Task: estimate the r²SCAN result for PtNiSi2 (P21/m).
Answer: volume of the unit cell 108.2 Å³ and number of atoms in the cell 8

Q: What does rMS-RPBEl give for Ti₁₂Al₃CdP₂ (P6̄)?
A: The volume of the unit cell (Z = 1) is 299.8 Å³.

Task: estimate the r²SCAN result for HfIrSn (F-43m).
Answer: volume of the unit cell (Z = 4) 253.8 Å³

Q: What does r²SCAN give for Nb2V5Cd7 (P4/mmm)?
A: The volume of the unit cell is 250.7 Å³, the number of atoms in the cell is 14 and the volume per atom is 17.91 Å³.

Task: estimate the r²SCAN+D3(BJ)+SOC result for Mg₂NbPd₃ (P4/mmm).
Answer: volume of the unit cell 92.51 Å³, number of formula units Z 1 and volume per atom 15.42 Å³

Task: estimate the GGA-PBEsol result for Na2NiS2 (Ibam) (remark: not the ground state).
Answer: volume of the unit cell (Z = 4) 381.4 Å³

Q: What does PET-OMat-S (machine-learned potential) give for Ni₃CuInBi (P3m1)?
A: The volume of the unit cell (Z = 1) is 90.32 Å³.

Task: estimate the PET-MAD-S 1.6+D3(BJ) (machine-learned potential) result for In₂GaAlAs₄ (Cm).
Answer: volume of the unit cell 401.7 Å³, number of atoms in the cell 16 and volume per atom 25.10 Å³

Task: estimate the PET-OMat-S (machine-learned potential) result for WTiV₂O₈ (C2/m).
Answer: volume of the unit cell (24 atoms) 267.5 Å³

Task: estimate the r²SCAN+rVV10 result for Ba5(AsO4)3F (P63/m).
Answer: volume of the unit cell 732.1 Å³, number of formula units Z 2 and volume per atom 17.43 Å³

Task: estimate the GGA-PBEsol result for TiO₂(B).
Answer: volume of the unit cell 285.0 Å³ and number of atoms in the cell 24

Q: What does MACE-MPA-0 (machine-learned potential) give for face-centered cubic Pd?
A: The volume of the unit cell is 62.08 Å³, the number of atoms in the cell is 4 and the volume per atom is 15.52 Å³.